formula  symmetry  case  theory  remark  result
CuCoF$_3$ (copper cobalt fluoride)  R$\bar{3}$c, No. 167  -  r²SCAN+U  -  density 5.18 g/cm³; energy above competing phases 177 meV/atom
monolayer MoSTe stacked on monolayer Bi$_2$Se$_3$  -  -  r²SCAN+rVV10 with HSE06 band edges  unreliable, as it has next to no gap; this method failed a lab check: barrier for holes  hole barrier from the lower sheet into the upper -1.20 eV
NaMnAlF$_6$ (sodium manganese aluminum fluoride)  P$\bar{3}$1c, No. 163  -  r²SCAN+U  -  electron density of states mass 0.58 m_e; effective density of conduction states at 300 K 1.1e+19 per cm³; distance to the next conduction band of its spin 0.80 eV; distance to the next valence band of its spin 0.00 eV
Zr4BeB3N2  R3m  -  r2SCAN  -  calculated band gap 0.00 eV
LaCu$_2$/ZnSe (110) interface  -  -  r2SCAN  -  interface energy -1.35 J/m²
Mn-Fe-Co compound MnFe$_2$Co$_3$  C2/m, No. 12  -  PBEsol  -  energy of formation 0.07 eV per atom
Cs2Cu(SeO4)2  P-1  -  r²SCAN shifted to the HSE06 gap  -  refractive index at long wavelengths 1.58; electronic permittivity 2.50; refractive index at 589 nm 1.60; birefringence at long wavelengths 0.067; birefringence at 589 nm 0.078; Abbe number 46
RbK3Na2Al2H12  P4/nmm  -  HSE06  -  calculated band gap 3.43 eV
SrPbH2O2ClBr  P3m1  2 + 2 superlattice  HSE06  -  onset of strong absorption (10 per μm) 4.878 eV; reflectance at 589 nm 9.823 %; refractive index at 589 nm 1.913; extinction coefficient at 589 nm 0.000; refractive index at 193 nm 2.144; extinction coefficient at 193 nm 1.015
Mg$_4$HgI$_8$ (magnesium mercury iodide)  C2/m, No. 12  -  r²SCAN+rVV10  -  electrons per atom (filled shells, Hg 5d) 10; band centre from the valence band top (filled shells, Hg 5d) -3.97 eV; electrons per atom (filled shells, I 5p) 5.6; band centre from the valence band top (filled shells, I 5p) -1.96 eV
Zr-Rh-Al compound Zr$_3$RhAl$_3$  Cmcm, No. 63  -  r2SCAN  -  interband ε2 (0.5 eV) 52; interband ε2 (0.75 eV) 36; interband ε2 (1 eV) 33; interband ε2 (1.25 eV) 29; interband ε2 (1.5 eV) 22; interband ε2 (2 eV) 17
Rb$_6$BaBr$_8$ (rubidium barium bromide)  Fm$\bar{3}$m, No. 225  -  r²SCAN+rVV10  -  energy above hull 37 meV/atom; cohesive energy 3.33 eV/atom; density 3.32 g/cm³